DFT results

Q: What does r2SCAN+rVV10 give for C6H15N3OP2 (P-3, no. 147)?
A: The shear modulus of elasticity is 6.9 GPa, the elastic modulus is 17.5 GPa, the transverse contraction ratio is 0.27, the mass density is 1.47 g/cm3, the hydrostatic bulk modulus is 12.3 GPa and the universal anisotropy index (5G_V/GR + KV/KR − 6) is 0.55.

Task: estimate the r2SCAN result for Fe hopping between interstitial positions in bulk 2H-tungsten diselenide (P6_3/mmc, no. 194) (q=+1, unpaired electrons: 3).
Answer: migration barrier within the (0 0 1) plane 0.49 eV and upper bound on the 3D migration barrier 1.98 eV

Task: estimate the r2SCAN result for NbNi5 (F-43m).
Answer: main component Vzz of the EFG tensor at Nb 0.00 ×10²¹ V/m²

Task: estimate the PBEsol result for V2Ni2PtPd (Pmm2).
Answer: lowest optical-branch frequency at the BZ center (negative for an imaginary mode) 80.23 cm⁻¹

Q: What does r2SCAN give for tetragonal silver gallium sulfide?
A: The ⟨q_Bader⟩(Ag) is 0.44 e, the ⟨q_Bader⟩(Ga) is 1.33 e and the ⟨q_Bader⟩(S) is -0.89 e.

Task: estimate the HSE06 result for the random-alloy phase of Al0.889In0.111Sb (F-43m, no. 216).
Answer: calculated Eg (with SOC) 1.53 eV, calculated Eg^dir 2.08 eV and calculated band gap bowing parameter 0.21 eV

Q: What does PBEsol give for Pb2Ge3Se5 (R-3m, no. 166)?
A: The V/N is 24.1 Å³/atom.

Q: What does r2SCAN give for ScTi3 (Pmmn, no. 59)?
A: The ε2^inter(3 eV) is 15 and the ε2^inter(5 eV) is 5.8.

Task: estimate the r2SCAN result for Ag5GaAl (Cmcm, no. 63).
Answer: g(EF) 0.24 per eV per atom

Q: What does PBEsol give for Zr2RuSi2 (P4/mbm, no. 127)?
A: The calculated electronic band gap is 0.00 eV.

Experimentally, LaGe (Pnma) has a band gap of 0 eV (metallic, no gap).
Q: What does HSE06 give for lanthanum monogermanide (LaGe) (Cmcm, no. 63)?
A: The calculated electronic band gap is 0.00 eV.

Task: estimate the r2SCAN result for Ba2AgGa4Al3 (P-4m2, no. 115).
Answer: worst-axis ρ0λ 37.1 ×10⁻¹⁶ Ω m²